{"formula": "AgNi2VSe4", "sg": "P-42m", "xc": "r²SCAN", "energy above hull [meV/atom]": 32, "cohesive energy [eV/atom]": 3.86, "states at Fermi level [per eV per atom]": 0.43, "unenhanced Sommerfeld coefficient [mJ/(mol K²)]": 8.00, "density [g/cm³]": 5.34}
{"formula": "Sr₄V₃O₁₀", "sg": "Immm, orthorhombic", "xc": "r2SCAN+U", "energy above hull [meV/atom]": 10, "states at Fermi level [per eV per atom]": 0.13, "unenhanced Sommerfeld coefficient [mJ/(mol K²)]": 5.4, "density [g/cm³]": 5.31}
{"formula": "Ca₄PdZn", "sg": "P4/mmm, tetragonal", "xc": "r²SCAN", "energy above hull [meV/atom]": 46, "cohesive energy [eV/atom]": 2.64, "states at Fermi level [per eV per atom]": 0.59, "unenhanced Sommerfeld coefficient [mJ/(mol K²)]": 8.40, "density [g/cm³]": 3.15}
{"formula": "TaWMo2", "sg": "P4/mmm", "xc": "r²SCAN", "energy above hull [meV/atom]": 4, "cohesive energy [eV/atom]": 6.94, "states at Fermi level [per eV per atom]": 0.43, "unenhanced Sommerfeld coefficient [mJ/(mol K²)]": 4.04, "density [g/cm³]": 14.27, "formation energy with spin-orbit coupling [eV/atom]": -0.140}
{"formula": "Ta₄VB₆", "sg": "Cmmm, orthorhombic", "xc": "r²SCAN", "energy above hull [meV/atom]": 38, "cohesive energy [eV/atom]": 7.52, "states at Fermi level [per eV per atom]": 0.29, "unenhanced Sommerfeld coefficient [mJ/(mol K²)]": 7.4, "density [g/cm³]": 12.26, "formation energy with spin-orbit coupling [eV/atom]": -0.825}
{"formula": "Fe13Si2", "sg": "P-1", "xc": "r²SCAN", "energy above hull [meV/atom]": 9, "cohesive energy [eV/atom]": 4.79, "states at Fermi level [per eV per atom]": 0.47, "unenhanced Sommerfeld coefficient [mJ/(mol K²)]": 16.5, "density [g/cm³]": 7.50}
{"formula": "Rh5Zn2Sn", "sg": "I4/mmm", "xc": "r²SCAN", "energy above hull [meV/atom]": 65, "cohesive energy [eV/atom]": 4.52, "states at Fermi level [per eV per atom]": 0.51, "unenhanced Sommerfeld coefficient [mJ/(mol K²)]": 9.60, "density [g/cm³]": 11.16, "formation energy with spin-orbit coupling [eV/atom]": -0.340}
{"formula": "Sc₆CuGa₅", "sg": "Cmmm, orthorhombic", "xc": "r²SCAN", "energy above hull [meV/atom]": 43, "cohesive energy [eV/atom]": 4.11, "states at Fermi level [per eV per atom]": 0.53, "unenhanced Sommerfeld coefficient [mJ/(mol K²)]": 14.9, "density [g/cm³]": 5.13}
{"formula": "Ba2Pt3AuSi4", "sg": "P-4m2", "xc": "r²SCAN", "energy above hull [meV/atom]": 142, "cohesive energy [eV/atom]": 5.09, "states at Fermi level [per eV per atom]": 0.47, "unenhanced Sommerfeld coefficient [mJ/(mol K²)]": 11.1, "density [g/cm³]": 9.71, "formation energy with spin-orbit coupling [eV/atom]": -0.762}
{"formula": "Sr₇Pd₂Ag₂", "sg": "Imm2, orthorhombic", "xc": "r²SCAN", "energy above hull [meV/atom]": 42, "cohesive energy [eV/atom]": 2.73, "states at Fermi level [per eV per atom]": 0.56, "unenhanced Sommerfeld coefficient [mJ/(mol K²)]": 14.4, "density [g/cm³]": 4.52}
{"formula": "NiRhPt₂", "sg": "I4/mmm, tetragonal", "xc": "r²SCAN", "energy above hull [meV/atom]": 24, "cohesive energy [eV/atom]": 5.43, "states at Fermi level [per eV per atom]": 1.14, "unenhanced Sommerfeld coefficient [mJ/(mol K²)]": 10.72, "density [g/cm³]": 16.43, "formation energy with spin-orbit coupling [eV/atom]": -0.068}
{"formula": "Ca₃Zn₄", "sg": "Immm, orthorhombic", "xc": "r²SCAN", "energy above hull [meV/atom]": 17, "cohesive energy [eV/atom]": 2.00, "states at Fermi level [per eV per atom]": 0.78, "unenhanced Sommerfeld coefficient [mJ/(mol K²)]": 12.95, "density [g/cm³]": 3.73}
{"formula": "Zr₆PtZn", "sg": "I4/mmm, tetragonal", "xc": "r²SCAN", "energy above hull [meV/atom]": 57, "cohesive energy [eV/atom]": 5.50, "states at Fermi level [per eV per atom]": 0.71, "unenhanced Sommerfeld coefficient [mJ/(mol K²)]": 13.28, "density [g/cm³]": 8.02, "formation energy with spin-orbit coupling [eV/atom]": -0.335}
{"formula": "LaRhCuGe₂", "sg": "I4̄m2, tetragonal", "xc": "r²SCAN", "energy above hull [meV/atom]": 76, "cohesive energy [eV/atom]": 4.91, "states at Fermi level [per eV per atom]": 0.67, "unenhanced Sommerfeld coefficient [mJ/(mol K²)]": 7.90, "density [g/cm³]": 8.07}
{"formula": "ZrCo₂Al₅", "sg": "I4/mmm, tetragonal", "xc": "r²SCAN", "energy above hull [meV/atom]": 14, "cohesive energy [eV/atom]": 4.66, "states at Fermi level [per eV per atom]": 0.40, "unenhanced Sommerfeld coefficient [mJ/(mol K²)]": 7.44, "density [g/cm³]": 4.99}
{"formula": "ErNi₄Au", "sg": "F4̄3m, cubic", "xc": "r²SCAN", "energy above hull [meV/atom]": 12, "states at Fermi level [per eV per atom]": 0.84, "unenhanced Sommerfeld coefficient [mJ/(mol K²)]": 11.82, "density [g/cm³]": 12.21, "net moment without 4f moments [μB per formula unit]": 1.34, "formation energy with spin-orbit coupling [eV/atom]": -0.392}
{"formula": "La₅YIn₄", "sg": "P4/mmm, tetragonal", "xc": "r²SCAN", "energy above hull [meV/atom]": 81, "cohesive energy [eV/atom]": 3.83, "states at Fermi level [per eV per atom]": 0.73, "unenhanced Sommerfeld coefficient [mJ/(mol K²)]": 17.1, "density [g/cm³]": 6.38}
{"formula": "Sr₂Pd₄Zn₃In", "sg": "P4̄m2, tetragonal", "xc": "r²SCAN", "energy above hull [meV/atom]": 44, "cohesive energy [eV/atom]": 3.29, "states at Fermi level [per eV per atom]": 0.38, "unenhanced Sommerfeld coefficient [mJ/(mol K²)]": 8.9, "density [g/cm³]": 7.41}
{"formula": "ZrNi₅B₂", "sg": "Immm, orthorhombic", "xc": "r²SCAN", "energy above hull [meV/atom]": 24, "cohesive energy [eV/atom]": 5.63, "states at Fermi level [per eV per atom]": 0.39, "unenhanced Sommerfeld coefficient [mJ/(mol K²)]": 7.28, "density [g/cm³]": 8.08}
{"formula": "La₅Ga₂Si", "sg": "I4/mcm, tetragonal", "xc": "r²SCAN", "energy above hull [meV/atom]": 17, "cohesive energy [eV/atom]": 4.33, "states at Fermi level [per eV per atom]": 0.82, "unenhanced Sommerfeld coefficient [mJ/(mol K²)]": 15.44, "density [g/cm³]": 6.12}
{"formula": "NiGeAsO₆", "sg": "P3̄1c, trigonal", "xc": "r2SCAN+U", "energy above hull [meV/atom]": 121, "states at Fermi level [per eV per atom]": 0.30, "unenhanced Sommerfeld coefficient [mJ/(mol K²)]": 6.39, "density [g/cm³]": 5.76}
{"formula": "V5WAl2", "sg": "P-4m2", "xc": "r²SCAN", "energy above hull [meV/atom]": 84, "cohesive energy [eV/atom]": 4.98, "states at Fermi level [per eV per atom]": 1.10, "unenhanced Sommerfeld coefficient [mJ/(mol K²)]": 20.80, "density [g/cm³]": 7.29, "formation energy with spin-orbit coupling [eV/atom]": -0.164}
{"formula": "Ca₂YAu₆", "sg": "C2/m, monoclinic", "xc": "r²SCAN", "energy above hull [meV/atom]": 87, "cohesive energy [eV/atom]": 3.93, "states at Fermi level [per eV per atom]": 0.37, "unenhanced Sommerfeld coefficient [mJ/(mol K²)]": 7.74, "density [g/cm³]": 11.75, "formation energy with spin-orbit coupling [eV/atom]": -0.718}
{"formula": "Sc₈Ru₂Ag", "sg": "Imm2, orthorhombic", "xc": "r²SCAN", "energy above hull [meV/atom]": 34, "cohesive energy [eV/atom]": 4.65, "states at Fermi level [per eV per atom]": 0.80, "unenhanced Sommerfeld coefficient [mJ/(mol K²)]": 20.9, "density [g/cm³]": 4.87}